Calculated properties

r2SCAN+rVV10 gives hexagonal ScPdSi in P-6m2 a volume of the unit cell (6 atoms) of 98.47 Å³.
DFT (r2SCAN) predicts that triclinic AgMgBO3 in P-1 has a volume of the unit cell (12 atoms) of 132.1 Å³ and a volume per atom of 11.00 Å³.